DFT results

r2SCAN-L gives VNbP2 (No. 164) a conventional cell volume of 59.19 Å³ and a number of atoms in the cell of 4. DFT-r2SCAN gives YTiPtPd (No. 216) a volume of the unit cell (16 atoms) of 295.6 Å³ and a volume per atom of 18.48 Å³.